DFT results

r²SCAN predicts that Sr2OF2 (P-3m1) has a unit cell volume of 82.75 Å³, a number of formula units Z of 1 and a volume per atom of 16.55 Å³.
r²SCAN predicts that Gd2Ru5B4 (Fmmm) has a unit cell volume (44 atoms) of 605.9 Å³.
GGA-PBEsol gives TaMoC2 (P2) a unit cell volume (4 atoms) of 42.88 Å³.
LDA gives ReNBr (P-6m2) a unit cell volume of 81.46 Å³, a number of formula units Z of 2 and a volume per atom of 13.58 Å³.
PET-MAD-S 1.6 (machine-learned potential) predicts that In2AlSb3 (I-4m2) has a unit cell volume of 396.5 Å³ and a number of atoms in the cell of 12.
r²SCAN gives La4Y2OsCd2 (Immm) a unit cell volume (Z = 4) of 1104 Å³.
rev-vdW-DF2 predicts that Sc2Se3 (P-3m1) has a unit cell volume of 121.1 Å³ and a number of atoms in the cell of 5.
rVV10 gives CoPd4Zn (P4/mmm) a unit cell volume of 88.06 Å³ and a number of atoms in the cell of 6.
r2SCAN+rVV10 predicts that Rb2ZrF6 (P-3m1) has a unit cell volume (Z = 1) of 149.6 Å³ and a volume per atom of 16.62 Å³.
BEEF-vdW predicts that K2Mg(CO3)2 (R-3m) has a unit cell volume (hexagonal axes, Z = 3) of 424.7 Å³.
GGA-PBEsol gives MnFeO3 (R3) a unit cell volume (hexagonal axes, 30 atoms) of 284.1 Å³.
vdW-DF gives NiAl3 (Pmmm) a unit cell volume of 58.85 Å³ and a number of formula units Z of 1.